Simulation summary

compound & space group & system & theory & remark & result \\
\hline
La$_{3}$MgS & #47 & - & PBEsol & - & K$_{0}$ 32 GPa \\
Rb2GeOSe2 & P-1 & - & r2SCAN+rVV10 shifted to the HSE06 gap & - & n$_{∞}$ 1.91; electronic dielectric constant 3.64; index of refraction at 589 nm 1.98; birefringence in the long-wavelength limit 0.293; Δn at 589 nm 0.348; Abbe coefficient 17 \\
Sc$_{2}$Ni$_{2}$O$_{7}$ & #227 & - & r2SCAN+U + SOC & The undoped crystal's own electrons and holes change the coefficient by 10 μV/K or more up to 10¹⁹ per cm³ at 900 K, and the second set's often at heavier doping and lower temperature too. Those values hang on the gap, and on giving electrons and holes the same relaxation time. HSE06 gives these bands a gap of 1.99 eV & intrinsic thermopower at 600 K -249 uV/K; intrinsic thermopower at 900 K -219 uV/K \\
LaH$_{2}$I & #166 & shear strain of +4.5% between the [11$\bar{2}$0] and [1$\bar{1}$00] directions & PET-MAD-S 1.6+D3(BJ) (machine-learned potential) & - & wavenumber of the lowest-lying optical phonon at the Brillouin zone centre (negative if imaginary) 33.62 1/cm \\